Compound  Space group  Functional  ε′(633 nm)  Dielectric loss factor ε″ at 633 nm wavelength
Ca2Pd2Pt6P  Amm2  r2SCAN  -8.6  23
monoclinic Ni3Sc3Si  C2/m  r2SCAN  -3.6  19